r2SCAN+SOC predicts that the (010) surface of Ba$_{2}$InPbP in P2$_{1}$/m, no. 11 (4.7-Å-thick slab) has a theoretical minimum direct band gap of 0.584 eV.